compound	symmetry	system	theory	result
AgMg$_6$Pd$_2$	P$\bar{3}$m1	-	r2SCAN	width of the hyperbolic frequency range 0.00 eV; average interband contribution to Im(ε) in the 800–2500 nm range 15
CuFO$_3$Sb	P$\bar{1}$	at 600 K	r2SCAN	a-axis lattice thermal conductivity 4.0 W m⁻¹ K⁻¹; lattice contribution to the b-axis thermal conductivity 3.2 W m⁻¹ K⁻¹; κ$_L$,c 4.1 W m⁻¹ K⁻¹
CoCrO$_6$Sb	P4$_2$nm	at 600 K	r2SCAN+U	third-order force as a percentage of the second-order force for classical thermal displacements 18; percentage of the inverse lifetime of heat-carrying phonons due to four-phonon collisions 4; 100 × κ$_C$/(κ$_P$ + κ$_C$) 7
BaGa$_2$Se$_4$	Cccm	N at the Se position (NSe), site 8l at 0.24 0.91 0, in the growth that favours it most	r2SCAN+rVV10 with HSE06 band edges	formation energy (E$_F$ = E$_g$/2) 2.59 eV
AgO$_2$Pd	Pmmm	+2% biaxial strain in the (001) plane	r2SCAN	lowest q = 0 optical phonon frequency ν$_{opt}$ (minus sign if imaginary) 115.2 cm^-1
AgGeO$_5$Ta	C2/c	-	r2SCAN	Pugh's ratio B/G 2.57; speed of sound (longitudinal) 4.70 km s⁻¹; speed of sound (transverse waves) 2.38 km s⁻¹; mean sound velocity v$_m$ 2.66 km s⁻¹; Debye temperature 336 K; minimum lattice thermal conductivity 0.94 W m⁻¹ K⁻¹
Mo$_2$Nb$_4$Ti$_3$	C2/m	-	r2SCAN	V$_{zz}$ at the Mo nucleus 4.00 ×10²¹ V/m²; EFG asymmetry (Mo) 0.65; magnitude of C$_Q$(Mo) 2.13 MHz; frequency of the uppermost Mo NQR line 0.597 MHz
CaLaMo$_2$O$_8$	I$\bar{4}$	-	r2SCAN+U	hydrostatic pressure coefficient of the energy gap -8.1 meV/GPa; computed derivative of the band gap with respect to ln V 0.78 eV; computed derivative of the smallest direct gap with respect to ln V 0.67 eV; slope of ln(magnetic moment) vs. ln(volume) 0.07; bulk modulus B 95.8 GPa